First-principles data

r2SCAN+rVV10 predicts that KTlSnBr6 in P-31c has a formation energy of -1.05 eV/atom.